First-principles data

Within r2SCAN, PdRuTi₂Sb₂ in I4̄2d is found to have a largest longitudinal e of 1.21 C/m², a largest longitudinal d of 9.8 pC/N, a largest shear d of 19.5 pC/N, a size of hydrostatic d of 0.0 pC/N, a largest longitudinal g of 35.7 mV m/N and a largest thickness coupling k2 of 2.4 %.
Within r2SCAN, half-Heusler BiCoHf is found to have a largest longitudinal e of 0.75 C/m², a largest longitudinal d of 6.2 pC/N, a largest shear d of 10.7 pC/N, a size of hydrostatic d of 0.0 pC/N, a largest longitudinal g of 25.4 mV m/N and a largest thickness coupling k2 of 1.1 %.